{"compound": "51.4HfO2-21.5La2O3-17.4Al2O3-9.7ZrO2 glass (mol%)", "method": "r²SCAN", "remark": "a learned potential made the glass", "total dielectric constant (electronic + ionic)": 17.9}
{"compound": "film of YF3(010) on ZnTe(110)", "method": "r2SCAN+rVV10", "ideal work of separation (W_sep) [J/m^2]": 0.27, "shortest interatomic distance across the interface [angstrom]": 2.62, "interface dipole Δ [eV]": 0.08}
{"compound": "Rh5Pb3", "space_group": "Cmmm, no. 65", "method": "HISS", "electronic density of states near the Fermi level (within about 0.2 eV) [states/eV per atom]": 0.394}
{"compound": "film of AlGaAs2(100) [zincblende (110)] on InSe(0001) [P63/mmc]", "method": "r2SCAN+rVV10", "ideal work of separation (W_sep) [J/m^2]": 0.195, "shortest interatomic distance across the interface [angstrom]": 3.44, "interface dipole Δ [eV]": 0.00135}
{"compound": "Sc2Pt2Ag", "space_group": "P4/mbm, no. 127", "method": "r²SCAN", "elastic modulus c11 [GPa]": 167, "elastic modulus c12 [GPa]": 115, "elastic modulus c13 [GPa]": 106, "elastic modulus c33 [GPa]": 150, "elastic modulus c44 [GPa]": 48.6, "elastic modulus c66 [GPa]": 51.8}
{"compound": "(010)-oriented MgZn2Te3 surface", "space_group": "Cc, no. 9", "system": "outermost layer MgZnTe2, subsurface MgZnTe2, from the bulk band edges", "method": "HSE", "surface electron affinity (EA) [eV]": 3.25}
{"compound": "Li2GeF6", "space_group": "P321, no. 150", "system": "temp. 300 K", "method": "r²SCAN", "phonon thermal conductivity in the a direction inside one 100 nm grain [W/(m K)]": 2.0, "κ_L ∥ b (within one 100 nm grain) [W/(m K)]": 2.0, "grain-interior phonon thermal conductivity parallel to c at 100 nm grain size [W/(m K)]": 2.0}
{"compound": "film of TeO2(110) on CaF2(111)", "method": "r2SCAN+rVV10", "ideal work of separation (W_sep) [J/m^2]": 0.351, "shortest interatomic distance across the interface [angstrom]": 2.41, "interface dipole Δ [eV]": -0.700}
{"compound": "Ca2LaRuO6", "space_group": "P-1, no. 2", "system": "temp. 600 K", "method": "r²SCAN", "50% quantile of the κ_L-weighted phonon frequency distribution [cm-1]": 54, "90% quantile of the κ_L-weighted phonon frequency distribution [cm-1]": 232}
{"compound": "FeNi5Ir2", "space_group": "Pbam, no. 55", "method": "r²SCAN", "Fermi-level DOS projected onto Fe 3d orbitals (per eV per Fe atom)": 0.40, "Fermi-level DOS projected onto Ni 3d orbitals (per eV per Ni atom)": 0.87, "Fermi-level DOS projected onto Ir 5d orbitals (per eV per Ir atom)": 0.94}
{"compound": "CaPt2Si4", "space_group": "Pnma, no. 62", "method": "r²SCAN", "Fermi-level DOS including spin-orbit effects [per eV per atom]": 0.10, "atomisation energy per atom including spin-orbit effects [eV per atom]": 5.04}
{"compound": "ZrCu", "space_group": "Cmmm", "method": "MACE-MPA-0 (machine-learned potential)", "remark": "doubtful: it relaxed to a cell whose proportions differ from the given one's by over 8%", "formation energy from the elements [eV per atom]": -0.11}